DFT results

ZrBe2 in P63/mmc | r²SCAN | decomposition energy (negative if stable): 18 meV/atom | D(EF): 0.25 per eV per atom